Calculated properties

Formula; Space group; Method; Result; lab value
thallium copper carbonate (Tl2Cu(CO3)2); P21/c, #14; r2SCAN+U; "E_hull 0.0 meV per atom; theoretical density 6.21 g/cm³; heat of formation with spin-orbit effects included -1.267 eV atom⁻¹"; density 6.21 g/cm³ (single crystal)
MgCuNa2F6; P21/c, #14; r²SCAN; "E_hull 20 meV per atom; cohesive energy 4.20 eV atom⁻¹; theoretical density 3.65 g/cm³"; -
Li4RbCsSb2; Pmm2, #25; r2SCAN+rVV10; "E_hull 3 meV per atom; cohesive energy 2.40 eV atom⁻¹; theoretical density 3.35 g/cm³; heat of formation with spin-orbit effects included -0.690 eV atom⁻¹"; -
MoU3Cs2O12; R-3m, #166; r2SCAN+U; "E_hull 67 meV per atom; theoretical density 6.37 g/cm³"; -